Simulation summary

Within r2SCAN, MgAl2TeO6 (C2/c, monoclinic) is found to have an electron density of states mass of 1.5 m_e, an effective density of conduction states at 300 K of 4.6e+19 per cm³, a distance to the next conduction band of 0.75 eV, a hole mass of 2.9 m_e, a hole density of states mass of 6.3 m_e and an effective density of valence states at 300 K of 4e+20 per cm³.

Within r2SCAN, Ca3Fe3N5 (P-1) is found to have an electron density of states mass of 3.6 m_e, an effective density of conduction states at 300 K of 1.7e+20 per cm³, a distance to the next conduction band of its spin of 0.00 eV, a hole mass of 6.1 m_e, a hole density of states mass of 6.1 m_e and an effective density of valence states at 300 K of 3.8e+20 per cm³.

NaTiO(PO4) (Pna21) was studied in r2SCAN, where its electron density of states mass equals 18 m_e, its effective density of conduction states at 300 K equals 1.9e+21 per cm³, its distance to the next conduction band equals 0.00 eV, its hole mass equals 13 m_e, its hole density of states mass equals 9.5 m_e and its effective density of valence states at 300 K equals 7.3e+20 per cm³.

Within r2SCAN+rVV10, C11H19ClN2Pd (P-1) is found to have an electron density of states mass of 5.1 m_e, an effective density of conduction states at 300 K of 2.9e+20 per cm³, a distance to the next conduction band of 0.18 eV, a hole mass of 40 m_e, a hole density of states mass of 14 m_e and an effective density of valence states at 300 K of 1.3e+21 per cm³.

Cs2Sc2US6 (C2/m, monoclinic) was studied in r2SCAN+rVV10, where its electron density of states mass equals 4.4 m_e, its effective density of conduction states at 300 K equals 2.3e+20 per cm³, its distance to the next conduction band of its spin equals 0.24 eV, its distance to the conduction bottom of the other spin equals 0.49 eV, its hole mass equals 11 m_e and its hole density of states mass equals 10 m_e.

Within r2SCAN, LiCeAgSe3 (P21/m, monoclinic) is found to have an electron density of states mass of 25 m_e, an effective density of conduction states at 300 K of 3.1e+21 per cm³, a distance to the next conduction band of 0.00 eV, a hole mass of 0.46 m_e, a hole density of states mass of 0.57 m_e and an effective density of valence states at 300 K of 1.1e+19 per cm³.

Within r2SCAN, CsBiUO6 (Imma, orthorhombic) is found to have an electron density of states mass of 1.7 m_e, an effective density of conduction states at 300 K of 5.7e+19 per cm³, a distance to the next conduction band of 0.66 eV, a hole mass of 1.5 m_e, a hole density of states mass of 1.5 m_e and an effective density of valence states at 300 K of 4.7e+19 per cm³.

Within r2SCAN, wurtzite LaN (P63mc, hexagonal) is found to have an electron density of states mass of 0.44 m_e, an effective density of conduction states at 300 K of 7.3e+18 per cm³, a distance to the next conduction band of 1.45 eV, a hole mass of 1.5 m_e, a hole density of states mass of 2.7 m_e and an effective density of valence states at 300 K of 1.1e+20 per cm³.

Within r2SCAN+rVV10, Ca2SbF (Cmce, orthorhombic) is found to have an electron density of states mass of 1.5 m_e, an effective density of conduction states at 300 K of 4.4e+19 per cm³, a distance to the next conduction band of 0.16 eV, a hole mass of 0.39 m_e, a hole density of states mass of 0.42 m_e and an effective density of valence states at 300 K of 6.9e+18 per cm³.

Fr2LiCr3F12 (R-3m) was studied in r2SCAN+U, where its electron density of states mass equals 6.5 m_e, its effective density of conduction states at 300 K equals 4.2e+20 per cm³, its distance to the next conduction band of its spin equals 0.00 eV, its distance to the conduction bottom of the other spin equals 1.01 eV, its hole mass equals 16 m_e and its hole density of states mass equals 20 m_e.

NaV2O5 (Pmn21, orthorhombic) was studied in r2SCAN+U, where its electron density of states mass equals 20 m_e, its effective density of conduction states at 300 K equals 2.3e+21 per cm³, its distance to the next conduction band of its spin equals 0.00 eV, its hole mass equals 7.5 m_e, its hole density of states mass equals 11 m_e and its effective density of valence states at 300 K equals 9e+20 per cm³.

Within r2SCAN, NaLi3Pa4O12 (Im-3, cubic) is found to have an electron density of states mass of 3.6 m_e, an effective density of conduction states at 300 K of 1.7e+20 per cm³, a distance to the next conduction band of 0.24 eV, a hole mass of 3.6 m_e, a hole density of states mass of 8.3 m_e and an effective density of valence states at 300 K of 6.1e+20 per cm³.

Y2MoO5 (Pnma, orthorhombic) was studied in r2SCAN+U, where its electron density of states mass equals 2.0 m_e, its effective density of conduction states at 300 K equals 7.1e+19 per cm³, its distance to the next conduction band of its spin equals 0.00 eV, its distance to the conduction bottom of the other spin equals 0.14 eV, its hole mass equals 3.4 m_e and its hole density of states mass equals 3.1 m_e.

Sr2RhH7 (C2/c) was studied in r2SCAN, where its electron density of states mass equals 1.9 m_e, its effective density of conduction states at 300 K equals 6.4e+19 per cm³, its distance to the next conduction band equals 0.22 eV, its hole mass equals 3.5 m_e, its hole density of states mass equals 4.1 m_e and its effective density of valence states at 300 K equals 2.1e+20 per cm³.

Within r2SCAN, Ho2Cu(SO4)2(TeO3)2 (P-1, triclinic) is found to have an electron density of states mass of 19 m_e, an effective density of conduction states at 300 K of 2.1e+21 per cm³, a distance to the next conduction band of its spin of 2.12 eV, a hole density of states mass of 18 m_e, an effective density of valence states at 300 K of 1.9e+21 per cm³ and a distance to the next valence band of its spin of 0.30 eV.

Tl2MnZr2S6 (C2/m, monoclinic) was studied in r2SCAN+rVV10, where its electron density of states mass equals 3.1 m_e, its effective density of conduction states at 300 K equals 1.3e+20 per cm³, its distance to the next conduction band of its spin equals 0.02 eV, its hole mass equals 1.4 m_e, its hole density of states mass equals 3.1 m_e and its effective density of valence states at 300 K equals 1.4e+20 per cm³.

Within r2SCAN, ordered Sn0.5Ge0.5O2 (I41md, tetragonal) is found to have an electron density of states mass of 0.24 m_e, an effective density of conduction states at 300 K of 2.9e+18 per cm³, a distance to the next conduction band of 3.44 eV, a hole mass of 1.5 m_e, a hole density of states mass of 1.5 m_e and an effective density of valence states at 300 K of 4.5e+19 per cm³.

Tc(HF2)F4 (P-1, triclinic) was studied in r2SCAN+rVV10, where its electron density of states mass equals 16 m_e, its effective density of conduction states at 300 K equals 1.6e+21 per cm³, its distance to the next conduction band of its spin equals 2.81 eV, its distance to the conduction bottom of the other spin equals 0.85 eV, its hole mass equals 9.3 m_e and its hole density of states mass equals 6.5 m_e.

NaCuTiSe3 (P21/m, monoclinic) was studied in r2SCAN, where its electron density of states mass equals 1.3 m_e, its effective density of conduction states at 300 K equals 3.8e+19 per cm³, its distance to the next conduction band equals 0.09 eV, its hole mass equals 0.82 m_e, its hole density of states mass equals 1.9 m_e and its effective density of valence states at 300 K equals 6.4e+19 per cm³.

KCaCuH4 (P21/m, monoclinic) was studied in r2SCAN, where its electron density of states mass equals 1.8 m_e, its effective density of conduction states at 300 K equals 6.1e+19 per cm³, its distance to the next conduction band equals 0.22 eV, its hole mass equals 3.7 m_e, its hole density of states mass equals 8.8 m_e and its effective density of valence states at 300 K equals 6.5e+20 per cm³.

Bi3O2S3 (I4/mmm, tetragonal) was studied in r2SCAN+rVV10, where its electron density of states mass equals 1.1 m_e, its effective density of conduction states at 300 K equals 3.1e+19 per cm³, its distance to the next conduction band equals 0.00 eV, its hole mass equals 1.1 m_e, its hole density of states mass equals 2.2 m_e and its effective density of valence states at 300 K equals 8.2e+19 per cm³.

Within r2SCAN+U, AcCoF6 (C2/m, monoclinic) is found to have an electron density of states mass of 22 m_e, an effective density of conduction states at 300 K of 2.5e+21 per cm³, a distance to the next conduction band of its spin of 0.00 eV, a hole mass of 19 m_e, a hole density of states mass of 14 m_e and an effective density of valence states at 300 K of 1.3e+21 per cm³.

Ca2LaNbO6 (Pc, monoclinic) was studied in r2SCAN, where its electron density of states mass equals 1.8 m_e, its effective density of conduction states at 300 K equals 5.8e+19 per cm³, its distance to the next conduction band equals 0.11 eV, its hole mass equals 4.7 m_e, its hole density of states mass equals 5.7 m_e and its effective density of valence states at 300 K equals 3.4e+20 per cm³.

Within r2SCAN, ordered Mg0.5Cd0.5O (Pmmn, orthorhombic) is found to have an electron density of states mass of 0.26 m_e, an effective density of conduction states at 300 K of 3.4e+18 per cm³, a distance to the next conduction band of 3.56 eV, a hole mass of 1.3 m_e, a hole density of states mass of 4.0 m_e and an effective density of valence states at 300 K of 2e+20 per cm³.